First-principles data

formula; symmetry; functional; remark; result
TiMn2Mg; #123; WC; doubtful; cell volume V (4 atoms) 55.80 Å³
MnV2O7; P63/m; r2SCAN+U; -; volume of the conventional unit cell (20 atoms) 302.6 Å³